BaCaCu2As2 (P-3m1) by r2SCAN meta-GGA => states at the Fermi level 0.073 per eV per atom
MgAu2Zn4 (P42/mnm) by r2SCAN meta-GGA => states at the Fermi level 0.22 per eV per atom
Mo$_2$Co (I4/mcm) by r2SCAN meta-GGA => states at the Fermi level 0.91 per eV per atom
Ba$_2$PdPt$_4$In$_3$ (P$\bar{4}$m2) by r2SCAN meta-GGA => states at the Fermi level 0.46 per eV per atom